According to r²SCAN, NbFeNi in Imma, orthorhombic has a states at the Fermi level of 1.27 per eV per atom.